When a free-standing 2D crystal of trigonal HgGaTeI (P3m1) (3 layers) is calculated with r²SCAN+rVV10, the cleavage energy is 0.29 J/m2.
When a free-standing 2D crystal of rhombohedral TiSn₂S₆ (R-3) (2 layers) is calculated with HSE06+D3 (remark: doubtful: the cells may differ in a second way, such as a distortion that only some of them made, so their differences needn't come from the stated change), the cleavage energy is 0.23 J/m2.
When a free-standing 2D crystal of monoclinic Ta₂Pt₃S₂Se₈ (C2/m) (1 layer) is calculated with r²SCAN+D3(BJ), the cleavage energy is 0.44 J/m2.
We ran r²SCAN+rVV10 on a free-standing 2D crystal of rhombohedral CdAt₂ (R-3m) (1 layer) and found that its cleavage energy is 0.23 J/m2.
We ran r²SCAN+D3(BJ) on a free-standing 2D crystal of monoclinic In₃GaSe₄ (Pm) (2 layers) and found that its cleavage energy is 0.26 J/m2.
We ran rVV10 on a sheet of KSnFBr2 (P21/m) (2 layers) and found that its cleavage energy is 0.31 J/m2.
When a sheet of CaSb2F12 (C2) (1 layer) is calculated with r²SCAN+D4, the cleavage energy is 0.18 J/m2.
We ran HSE06+D3 on a free-standing 2D crystal of monoclinic WMoS₂Se₂ (P2/m) (3 layers) and found that its cleavage energy is 0.38 J/m2.
When a free-standing 2D crystal of monoclinic MgPb₂I₆ (C2/m) (3 layers) is calculated with HSE06+D3, the cleavage energy is 0.12 J/m2.
We ran rVV10 on a free-standing 2D crystal of rhombohedral PbBi₂S₄ (R-3m) (2 layers) and found that its cleavage energy is 0.38 J/m2.
We ran r²SCAN+D3(BJ) on a free-standing 2D crystal of monoclinic ZrTaSnSe₆ (Cm) (1 layer) and found that its cleavage energy is 0.36 J/m2.
When a free-standing 2D crystal of rhombohedral NbBSe (R-3m) (1 layer) is calculated with rev-vdW-DF2, the cleavage energy is 0.36 J/m2.